Formula & Symmetry & Functional & Frequency of the most intense Raman mode [cm-1] & Percent of the area under the Raman spectrum due to the strongest band & Differential Raman cross section per unit volume of the strongest line [×10⁻⁹ per cm per sr] & Total Raman scattering efficiency S [×10⁻⁹ per cm per sr] & Average electronic dielectric constant \\
\hline
Sr2SnSeS3 & Ama2 & r2SCAN+rVV10 and r2SCAN & 333 & 36 & 1500 & 4400 & 5.00 \\